Simulation summary

V5WMn4 intermetallic (space group P4/mmm) by DFT-r2SCAN => average volume of vanadium atoms by Bader partitioning 11.3 Å3, average volume of tungsten atoms by Bader partitioning 18.8 Å3, average volume of manganese atoms by Bader partitioning 14.9 Å3